At the GGA-PBEsol level, BaVNiAs2 in I-4m2 shows a net magnetic moment of 0.20 μB/atom.